{"compound": "3R-molybdenum disulfide", "space_group": "R3m, no. 160", "system": "n-type conduction", "method": "PBEsol on HSE06 bands + SOC", "remark": "The mobility isn't shown to be converged with the carriers' mesh of wavevectors; Its two meshes differ by a factor of 1.5 or more, so the mobility and what follows from it may be far off; The power factor isn't converged with the carriers' mesh of wavevectors", "300 K effective density of states of the band [×10¹⁹ per cm³]": 11, "model-predicted Seebeck coefficient α at a doping level of 1e18 cm⁻³ and T = 300 K [μV K⁻¹]": -560, "modeled (S²σ)_max at room temperature [μW/(cm K²)]": 84, "ε_∞": 11.0, "static relative permittivity": 11.1}